Calculated properties

FeRuV [P-3m1, trigonal] | r2SCAN meta-GGA | V/N 13.0 Å³ per atom
GaNV3 [Cmcm, orthorhombic] | r2SCAN meta-GGA | dω_max/dP 5.1 cm-1/GPa | −d ln ω_max/d ln V 1.22 | bulk modulus 153 GPa
AsSc3Te3 [P63/m, hexagonal], at 300 K | r2SCAN+rVV10 | median heat-carrier MFP 39 nm | median phonon group velocity (heat-carrying modes) 2.0 km/s | median relaxation time τ of the heat carriers 20 ps
Ca2SrZn2 [Cmmm, orthorhombic] | r2SCAN meta-GGA | T_vis of a 10 nm film 53 % | width of the hyperbolic frequency range 0.00 eV | mean imaginary dielectric constant ε₂ due to interband transitions at wavelengths of 800 to 2500 nm 28